Computed values

1. LaNi2ZnAl4 (Immm): r2SCAN La 5d PDOS per atom integrated over occupied states 2.3, centroid of the occupied La 5d PDOS (EF = 0) -2.28 eV, La 4f PDOS per atom integrated over occupied states 0.2, centroid of the occupied La 4f PDOS (EF = 0) -1.50 eV, Ni 3d PDOS per atom integrated over occupied states 8.9, centroid of the occupied Ni 3d PDOS (EF = 0) -2.16 eV
2. CCrGeTi (P-3m1): r2SCAN Ti 3d PDOS per atom integrated over occupied states 2.9, centroid of the occupied Ti 3d PDOS (EF = 0) -2.73 eV, Cr 3d PDOS per atom integrated over occupied states 5.0, centroid of the occupied Cr 3d PDOS (EF = 0) -2.72 eV, Ge 4s PDOS per atom integrated over occupied states 1.5, centroid of the occupied Ge 4s PDOS (EF = 0) -8.80 eV
3. MgTiRhZn (P4mm): r2SCAN Ti 3d PDOS per atom integrated over occupied states 3.0, centroid of the occupied Ti 3d PDOS (EF = 0) -2.16 eV, Rh 4d PDOS per atom integrated over occupied states 8.5, centroid of the occupied Rh 4d PDOS (EF = 0) -3.07 eV, Zn 3d PDOS per atom integrated over occupied states 10, centroid of the occupied Zn 3d PDOS (EF = 0) -7.39 eV
4. Ag3Sc2Sn3 (Pmmm): r2SCAN Sn 5p PDOS per atom integrated over occupied states 3.0, centroid of the occupied Sn 5p PDOS (EF = 0) -3.05 eV
5. Rb4H4Te2O10·10H2O (P-1): r2SCAN Te 5p PDOS per atom integrated over occupied states 1.3, DOS-weighted average of E − E_VBM over occupied Te 5p states -4.95 eV, O 2p PDOS per atom integrated over occupied states 5.0, DOS-weighted average of E − E_VBM over occupied O 2p states -2.49 eV
6. GaCrSbO6 (P42nm): r²SCAN+U Ga 4s PDOS per atom integrated over occupied states 0.5, DOS-weighted average of E − E_VBM over occupied Ga 4s states -6.26 eV, Ga 4p PDOS per atom integrated over occupied states 0.7, DOS-weighted average of E − E_VBM over occupied Ga 4p states -4.24 eV, Cr 3d PDOS per atom integrated over occupied states 3.9, DOS-weighted average of E − E_VBM over occupied Cr 3d states -2.96 eV
7. Mn3Pr2S12Sb4 (P-1): r2SCAN S 3p PDOS per atom integrated over occupied states 4.8, DOS-weighted average of E − E_VBM over occupied S 3p states -2.99 eV
8. KLuS4Si (P21): r2SCAN S 3p PDOS per atom integrated over occupied states 4.8, DOS-weighted average of E − E_VBM over occupied S 3p states -1.91 eV